Within r2SCAN with HSE06 band edges, interstitial O in AgAuIn2O4 [P-6m2] (remark: further charges may be stable) is found to have a relaxation energy E_rel (hole capture, initial charge -1) of 0.21 eV and a classical energy barrier for hole capture by multiphonon emission at charge -1 of 0.10 eV.